Calculated properties

DFT (r2SCAN) run on Li3PS4 (I-42m, no. 121) finished: unit cell volume = 310.5 Å³, number of atoms in the cell = 16
PET-MAD-S 1.6+D3(BJ) (machine-learned potential) run on LiBiF4 (R-3m) finished: unit cell volume (hexagonal axes, Z = 3) = 241.4 Å³, volume per atom = 13.41 Å³
r2SCAN+rVV10 run on C22H36N4O8 (P-1, no. 2) finished: unit cell volume (70 atoms) = 576.1 Å³
PET-OMAD-S+D3(BJ) (machine-learned potential) run on C2H9N11O8 (C2/c, no. 15) finished: unit cell volume (120 atoms) = 1073 Å³